First-principles data

Compound; Symmetry; Theory; Result
Ga2S2Se; Cc; PET-OMat-S (machine-learned potential); "unit cell volume (20 atoms) 487.6 Å³; volume per atom 24.38 Å³"
CsZnAs; P-6m2; DFT-r2SCAN; cell volume V (Z = 1) 92.03 Å³
tetragonal SrCa4Mg; P4/mmm, tetragonal; DFT-PBEsol; "volume of the conventional unit cell 234.5 Å³; number of atoms in the cell 6"
trigonal Mg3HfIr8; P3m1, trigonal; MACE-MPA-0 (machine-learned potential); volume of the conventional unit cell (Z = 1) 196.5 Å³